Simulation summary

Compound & Symmetry & Functional & Remark & Energy of mixing from Mn3C and Fe3C in the Pnma structure [meV/atom] \\
\hline
MnFe2C & P21/c & PBEsol & doubtful & 14.94 \\